r²SCAN+rVV10 gives Cu4InSn2Sb (I4/mmm) a conventional cell volume (Z = 2) of 307.7 Å³.
r²SCAN+rVV10 predicts that orthorhombic Sc6AlN7 (Immm, no. 71) has a conventional cell volume (Z = 2) of 305.6 Å³.
PBE predicts that orthorhombic SmZn3 (Cmcm, no. 63) has a unit cell volume (Z = 4) of 314.6 Å³.
r²SCAN predicts that rhombohedral ordered CdS0.5Se0.5 (R3m, no. 160) has a volume of the conventional unit cell (hexagonal axes, 12 atoms) of 324.2 Å³.